Computed values

TiNb3 (P4/mmm)
functional: DFT-r2SCAN
energy above hull: 38 meV/atom
cohesive energy: 5.96 eV/atom
states at Fermi level: 1.31 per eV per atom
unenhanced Sommerfeld coefficient: 12.36 mJ/(mol K²)
density: 7.62 g/cm³
observed: Ti0.25Nb0.75 (alloy, Im-3m): Sommerfeld coefficient = 10.22 mJ/(mol K²) (normal state, low-temperature specific heat)

tetragonal MgTa₂Ru₃ (P4/mmm, no. 123)
functional: DFT-r2SCAN
energy above hull: 0.0 meV/atom
cohesive energy: 6.56 eV/atom
states at Fermi level: 0.17 per eV per atom
unenhanced Sommerfeld coefficient: 2.40 mJ/(mol K²)
density: 12.23 g/cm³
formation energy with spin-orbit coupling: -0.485 eV/atom

hexagonal Yb₅Ge₃ (P6₃/mcm, no. 193)
functional: DFT-r2SCAN
energy above hull: 17 meV/atom
cohesive energy: 3.49 eV/atom
states at Fermi level: 2.69 per eV per atom
unenhanced Sommerfeld coefficient: 50.64 mJ/(mol K²)
density: 8.71 g/cm³
formation energy with spin-orbit coupling: -0.803 eV/atom

Y2Zn3Ga2 (C2/m)
functional: DFT-r2SCAN
energy above hull: 64 meV/atom
cohesive energy: 3.16 eV/atom
states at Fermi level: 0.38 per eV per atom
unenhanced Sommerfeld coefficient: 6.30 mJ/(mol K²)
density: 6.41 g/cm³

cubic V₁₅Al (Pm3̄m, no. 221)
functional: DFT-r2SCAN
energy above hull: 17 meV/atom
cohesive energy: 4.66 eV/atom
states at Fermi level: 1.01 per eV per atom
unenhanced Sommerfeld coefficient: 38.1 mJ/(mol K²)
density: 6.07 g/cm³

rhombohedral Na₄MnPu₃S₈ (R3̄m, no. 166)
functional: DFT-r2SCAN
energy above hull: 6 meV/atom
cohesive energy: 4.29 eV/atom
states at Fermi level: 0.50 per eV per atom
unenhanced Sommerfeld coefficient: 18.7 mJ/(mol K²)
density: 5.21 g/cm³
formation energy with spin-orbit coupling: -1.737 eV/atom

tetragonal GdAg₂Si₂ (I4/mmm, no. 139)
functional: DFT-r2SCAN
energy above hull: 0.0 meV/atom
cohesive energy: 4.23 eV/atom
states at Fermi level: 0.20 per eV per atom
unenhanced Sommerfeld coefficient: 2.35 mJ/(mol K²)
density: 7.68 g/cm³

Sr5MgAg2 (I4/mcm)
functional: DFT-r2SCAN
energy above hull: 0.0 meV/atom
cohesive energy: 2.23 eV/atom
states at Fermi level: 0.70 per eV per atom
unenhanced Sommerfeld coefficient: 13.28 mJ/(mol K²)
density: 3.67 g/cm³

HfPdCuIn (F-43m)
functional: DFT-r2SCAN
energy above hull: 0.0 meV/atom
cohesive energy: 4.67 eV/atom
states at Fermi level: 0.36 per eV per atom
unenhanced Sommerfeld coefficient: 3.40 mJ/(mol K²)
density: 11.43 g/cm³
formation energy with spin-orbit coupling: -0.481 eV/atom

Ti3Ta2Rh (Cmmm)
functional: DFT-r2SCAN
energy above hull: 95 meV/atom
cohesive energy: 6.14 eV/atom
states at Fermi level: 1.08 per eV per atom
unenhanced Sommerfeld coefficient: 15.24 mJ/(mol K²)
density: 10.28 g/cm³
formation energy with spin-orbit coupling: -0.247 eV/atom

hexagonal Ti₆RhSn₂ (P6̄2m, no. 189)
functional: DFT-r2SCAN
energy above hull: 65 meV/atom
cohesive energy: 4.86 eV/atom
states at Fermi level: 0.84 per eV per atom
unenhanced Sommerfeld coefficient: 17.73 mJ/(mol K²)
density: 6.47 g/cm³
formation energy with spin-orbit coupling: -0.413 eV/atom

hexagonal PrAuIn (P6̄2m, no. 189)
functional: DFT-r2SCAN
remark: 4f levels left out
energy above hull: 0.0 meV/atom
states at Fermi level: 0.48 per eV per atom
unenhanced Sommerfeld coefficient: 3.39 mJ/(mol K²)
density: 10.13 g/cm³
formation energy with spin-orbit coupling: -0.844 eV/atom

rhombohedral Nb₃Fe₈Pt (R3m, no. 160)
functional: DFT-r2SCAN
energy above hull: 51 meV/atom
cohesive energy: 5.29 eV/atom
states at Fermi level: 0.93 per eV per atom
unenhanced Sommerfeld coefficient: 26.4 mJ/(mol K²)
density: 9.55 g/cm³
formation energy with spin-orbit coupling: -0.102 eV/atom

orthorhombic Sc₁₁Rh₄Al₉ (Cmmm, no. 65)
functional: DFT-r2SCAN
energy above hull: 23 meV/atom
cohesive energy: 4.81 eV/atom
states at Fermi level: 0.47 per eV per atom
unenhanced Sommerfeld coefficient: 26.6 mJ/(mol K²)
density: 4.26 g/cm³

tetragonal TiVCo₂ (P4/mmm, no. 123)
functional: DFT-r2SCAN
energy above hull: 10 meV/atom
cohesive energy: 4.97 eV/atom
states at Fermi level: 0.54 per eV per atom
unenhanced Sommerfeld coefficient: 5.08 mJ/(mol K²)
density: 7.09 g/cm³

orthorhombic LaPd₅ (Cmmm, no. 65)
functional: DFT-r2SCAN
energy above hull: 61 meV/atom
cohesive energy: 4.61 eV/atom
states at Fermi level: 0.38 per eV per atom
unenhanced Sommerfeld coefficient: 5.34 mJ/(mol K²)
density: 10.7 g/cm³

trigonal Zr₂CuZn₆ (P3̄m1, no. 164)
functional: DFT-r2SCAN
energy above hull: 56 meV/atom
cohesive energy: 2.92 eV/atom
states at Fermi level: 0.50 per eV per atom
unenhanced Sommerfeld coefficient: 10.53 mJ/(mol K²)
density: 7.53 g/cm³

tetragonal Ag₂CuTeS₄ (I4̄, no. 82)
functional: DFT-r2SCAN
energy above hull: 113 meV/atom
cohesive energy: 2.99 eV/atom
states at Fermi level: 0.55 per eV per atom
unenhanced Sommerfeld coefficient: 10.40 mJ/(mol K²)
density: 4.84 g/cm³
formation energy with spin-orbit coupling: -0.023 eV/atom

rhombohedral Sb₈Se₉ (R3̄m, no. 166)
functional: r²SCAN+rVV10
energy above hull: 21 meV/atom
cohesive energy: 2.98 eV/atom
states at Fermi level: 0.03 per eV per atom
unenhanced Sommerfeld coefficient: 1.0 mJ/(mol K²)
density: 5.92 g/cm³
formation energy with spin-orbit coupling: -0.227 eV/atom

orthorhombic La₈In₂Ga (Immm, no. 71)
functional: DFT-r2SCAN
energy above hull: 59 meV/atom
cohesive energy: 3.91 eV/atom
states at Fermi level: 1.09 per eV per atom
unenhanced Sommerfeld coefficient: 28.3 mJ/(mol K²)
density: 6.51 g/cm³

ZrPtCuZn (F-43m)
functional: DFT-r2SCAN
energy above hull: 96 meV/atom
cohesive energy: 4.78 eV/atom
states at Fermi level: 0.59 per eV per atom
unenhanced Sommerfeld coefficient: 5.60 mJ/(mol K²)
density: 10.95 g/cm³
formation energy with spin-orbit coupling: -0.587 eV/atom

tetragonal Gd₂Fe₃Si₅ (P4/mnc, no. 128)
functional: DFT-r2SCAN
energy above hull: 9 meV/atom
cohesive energy: 5.07 eV/atom
states at Fermi level: 0.24 per eV per atom
unenhanced Sommerfeld coefficient: 5.6 mJ/(mol K²)
density: 6.95 g/cm³

rhombohedral FeIr₂Al₄ (R3̄m, no. 166)
functional: DFT-r2SCAN
energy above hull: 23 meV/atom
cohesive energy: 5.50 eV/atom
states at Fermi level: 0.35 per eV per atom
unenhanced Sommerfeld coefficient: 5.74 mJ/(mol K²)
density: 8.89 g/cm³
formation energy with spin-orbit coupling: -0.733 eV/atom

monoclinic Mn₃Ga₂Al₂ (C2/m, no. 12)
functional: DFT-r2SCAN
energy above hull: 37 meV/atom
cohesive energy: 3.45 eV/atom
states at Fermi level: 0.38 per eV per atom
unenhanced Sommerfeld coefficient: 6.30 mJ/(mol K²)
density: 6.01 g/cm³

monoclinic La₅Pd₂Au₅ (C2/m, no. 12)
functional: DFT-r2SCAN
energy above hull: 21 meV/atom
cohesive energy: 4.63 eV/atom
states at Fermi level: 0.59 per eV per atom
unenhanced Sommerfeld coefficient: 16.7 mJ/(mol K²)
density: 10.2 g/cm³
formation energy with spin-orbit coupling: -0.894 eV/atom

tetragonal Ca₂PdIn₈ (P4/mmm, no. 123)
functional: DFT-r2SCAN
energy above hull: 19 meV/atom
cohesive energy: 2.94 eV/atom
states at Fermi level: 0.39 per eV per atom
unenhanced Sommerfeld coefficient: 10.2 mJ/(mol K²)
density: 6.83 g/cm³

Hf4MnIn3 (P4/mmm)
functional: DFT-r2SCAN
energy above hull: 32 meV/atom
cohesive energy: 4.69 eV/atom
states at Fermi level: 0.54 per eV per atom
unenhanced Sommerfeld coefficient: 10.16 mJ/(mol K²)
density: 11.2 g/cm³
formation energy with spin-orbit coupling: -0.209 eV/atom

tetragonal CaCo₂Ga₂ (I4/mmm, no. 139)
functional: DFT-r2SCAN
energy above hull: 166 meV/atom
cohesive energy: 3.64 eV/atom
states at Fermi level: 0.25 per eV per atom
unenhanced Sommerfeld coefficient: 2.90 mJ/(mol K²)
density: 5.89 g/cm³

tetragonal Ni₉InGe₂ (P4/mmm, no. 123)
functional: DFT-r2SCAN
energy above hull: 29 meV/atom
cohesive energy: 4.51 eV/atom
states at Fermi level: 0.69 per eV per atom
unenhanced Sommerfeld coefficient: 19.6 mJ/(mol K²)
density: 9.44 g/cm³

orthorhombic LaBiScO₂ (Cmcm, no. 63)
functional: DFT-r2SCAN
energy above hull: 103 meV/atom
cohesive energy: 6.00 eV/atom
states at Fermi level: 0.13 per eV per atom
unenhanced Sommerfeld coefficient: 1.60 mJ/(mol K²)
density: 6.85 g/cm³
formation energy with spin-orbit coupling: -2.826 eV/atom

orthorhombic Y₄Te₃S (Cmmm, no. 65)
functional: r²SCAN+rVV10
energy above hull: 54 meV/atom
cohesive energy: 5.22 eV/atom
states at Fermi level: 0.37 per eV per atom
unenhanced Sommerfeld coefficient: 7.04 mJ/(mol K²)
density: 5.92 g/cm³
formation energy with spin-orbit coupling: -1.720 eV/atom

Y3Pd2Cu (P21/m)
functional: DFT-r2SCAN
energy above hull: 2 meV/atom
cohesive energy: 4.77 eV/atom
states at Fermi level: 0.71 per eV per atom
unenhanced Sommerfeld coefficient: 10.02 mJ/(mol K²)
density: 6.80 g/cm³